First-principles data

r²SCAN+U+rVV10 gives BrCl₃CoCu (P1, #1) a quadrupole coupling size (Co) of 26.3 MHz, a highest NQR line (Co) of 5.59 MHz, a field gradient Vzz (Br) of -25.4 ×10²¹ V/m², a field gradient's asymmetry (Br) of 0.85, a quadrupole coupling size (Br) of 190 MHz and a highest NQR line (Br) of 106 MHz.
r2SCAN predicts that BaF₆Hf (R-3m, #166) has a quadrupole coupling size (Hf) of 1198 MHz, a highest NQR line (Hf) of 257 MHz, a field gradient Vzz (F) of -3.06 ×10²¹ V/m² and a field gradient's asymmetry (F) of 0.81.
r2SCAN predicts that BaCd₂F₈Sr (I-4, #82) has a quadrupole coupling size (Sr) of 12.2 MHz and a highest NQR line (Sr) of 2.04 MHz.
r²SCAN+rVV10 gives Ag₂BaS₂Se₂Si (Fmm2, #42) a quadrupole coupling size (S) of 15.7 MHz and a highest NQR line (S) of 8.69 MHz.